Simulation summary

crystal; theory; remark; result
WSi2 in contact with Si (110), with B segregated at the interface; r²SCAN with HSE06 band edges; this method failed its lab check; "n-type barrier height 0.68 eV; p-type barrier height 0.44 eV"
HfNi2Si2 in contact with GaP (001); r²SCAN with HSE06 band edges; this method failed its lab check; "n-type barrier height 1.24 eV; p-type barrier height 0.99 eV"
tetragonal TaO2 (100) on cubic HfO2 (110); r²SCAN+rVV10 with HSE06 band edges; this method failed a lab check: a barrier's change between two metals on one substrate; "n-type barrier height 0.93 eV; p-type barrier height 4.50 eV"
cubic SrMg (100) on tetragonal HgCdTe2 (001) [zincblende (100)]; r²SCAN+rVV10 with HSE06 band edges; this method failed a lab check: a barrier's change between two metals on one substrate; "n-type barrier height -0.43 eV; p-type barrier height 0.86 eV"
TiAl (101) deposited on CaO (001); r²SCAN+rVV10 with HSE06 band edges; -; n-type barrier height 1.46 eV
orthorhombic CuTe (001) on cubic NaCl (100); r²SCAN+rVV10 with HSE06 band edges; this method failed a lab check: a barrier's change between two metals on one substrate; "n-type barrier height 3.74 eV; p-type barrier height 2.95 eV"
monoclinic NbSe3 (001) on cubic AlSb (110); r²SCAN+rVV10 with HSE06 band edges; this method failed a lab check: a barrier's change between two metals on one substrate; "n-type barrier height 0.934 eV; p-type barrier height 0.620 eV"
Fm-3m Ag(111) on Cmc21 Rb2Se3(110); r²SCAN+rVV10 with HSE06 band edges; this method failed a lab check: a barrier's change between two metals on one substrate; "n-type barrier height 0.513 eV; p-type barrier height 1.03 eV"
cubic Th (111) on monoclinic Ga2S3 (010); r²SCAN+rVV10 with HSE06 band edges; this method failed a lab check: a barrier's change between two metals on one substrate; "n-type barrier height 1.00 eV; p-type barrier height 1.97 eV"
P63/mmc Nb4AlC3(0001) on Im-3 IrP3(110); r²SCAN+rVV10 with HSE06 band edges; this method failed a lab check: a barrier's change between two metals on one substrate; "n-type barrier height 0.99 eV; p-type barrier height -0.30 eV"
trigonal Ta2C (01-11) on tetragonal GeO2 (100); r²SCAN+rVV10 with HSE06 band edges; this method failed a lab check: a barrier's change between two metals on one substrate; "n-type barrier height 0.16 eV; p-type barrier height 3.59 eV"
AuCu3 in contact with ZnO (0001); r²SCAN with HSE06 band edges; this method failed its lab check; "n-type barrier height -0.25 eV; p-type barrier height 2.75 eV"
tetragonal FePt (101) on trigonal SrGeTeO6 (11-20); r²SCAN+rVV10 with HSE06 band edges; this method failed a lab check: a barrier's change between two metals on one substrate; "n-type barrier height 1.64 eV; p-type barrier height 3.60 eV"
Ag (001) deposited on baddeleyite-structured HfO2 (−111); r²SCAN+rVV10 with HSE06 band edges; -; n-type barrier height 1.64 eV
Cmcm TaB(010) on R-3m NaTlO2(10-11); r²SCAN+rVV10 with HSE06 band edges; this method failed a lab check: a barrier's change between two metals on one substrate; "n-type barrier height -0.206 eV; p-type barrier height 2.03 eV"
W (110) deposited on MgF2 (101); r²SCAN+rVV10 with HSE06 band edges; -; n-type barrier height 3.02 eV